First-principles data

Compound; Symmetry; Theory; Result
Sc4RhNi2; R-3m, no. 166; DFT (r2SCAN); "unit cell volume (hexagonal axes) 373.6 Å³; number of formula units Z 3"
LaIn2O4I; P4/mmm, no. 123; DFT (LDA); "unit cell volume 139.7 Å³; number of formula units Z 1"
Sn3S2Te; P-3m1, no. 164; CHGNet 0.3.0 (machine-learned potential); "unit cell volume 329.5 Å³; number of atoms in the cell 12; volume per atom 27.46 Å³"
YAlSe3; Pm, no. 6; DFT (r2SCAN); unit cell volume (10 atoms) 284.2 Å³
W2Ti2GeSi7; P4mm, no. 99; hybrid DFT (HSE06); unit cell volume (12 atoms) 165.9 Å³
tetragonal SrBi2Ta2O9; -; hybrid DFT (HSE06); "unit cell volume (Z = 2) 375.8 Å³; volume per atom 13.42 Å³"
RbCeAlS4; P21/m, no. 11; r2SCAN+rVV10; unit cell volume (Z = 2) 361.5 Å³
CdAl4O7; C2/c, no. 15; DFT (r2SCAN); unit cell volume (48 atoms) 583.7 Å³
ZrAu3; P63/mmc, no. 194; DFT-PBEsol; "unit cell volume 143.9 Å³; number of formula units Z 2"
Pb2Bi2O4S; C2/m, no. 12; DFT-PBE; unit cell volume (18 atoms) 372.6 Å³
V2Pd; P4/nmm, no. 129; DFT-PBEsol; "unit cell volume 81.05 Å³; number of formula units Z 2"
Li2BaAs2; P4/mmm, no. 123; HSEsol; "unit cell volume 111.9 Å³; number of atoms in the cell 5; volume per atom 22.38 Å³"
HgZnS2; R3m; HSE06+D3; "unit cell volume (hexagonal axes) 263.3 Å³; number of formula units Z 3"
HfMgB4; Immm, no. 71; DFT-PBE; "unit cell volume 118.2 Å³; number of formula units Z 2"
AgAuF4; Fddd, no. 70; DFT (r2SCAN); "unit cell volume 721.4 Å³; number of atoms in the cell 48; volume per atom 15.03 Å³"
ScTi3P2; I4mm, no. 107; DFT-PBEsol; unit cell volume (Z = 2) 181.5 Å³
CsRbC2O2; Cmcm, no. 63; DFT-PBEsol; unit cell volume (24 atoms) 470.3 Å³
NbMn3Pd12; P4/mmm, no. 123; DFT (r2SCAN); unit cell volume (Z = 1) 239.5 Å³
SrCaIn4P4; P-3m1; HSEsol; "unit cell volume 247.8 Å³; number of formula units Z 1; volume per atom 24.78 Å³"
AlSb; Pa-3, no. 205; DFT-PBEsol; unit cell volume (16 atoms) 422.6 Å³
CsRbSn2O3; R-3m; hybrid DFT (HSE06); unit cell volume (hexagonal axes, 21 atoms) 534.9 Å³
ordered Hf0.5Zr0.5O2; P-4m2, no. 115; DFT (r2SCAN); "unit cell volume (6 atoms) 66.61 Å³; volume per atom 11.10 Å³"
TaVTc2; Fm-3m, no. 225; DFT (r2SCAN); unit cell volume (Z = 4) 237.1 Å³
LaAu2; Cmmm, no. 65; PET-OMat-S (machine-learned potential); "unit cell volume (6 atoms) 147.3 Å³; volume per atom 24.54 Å³"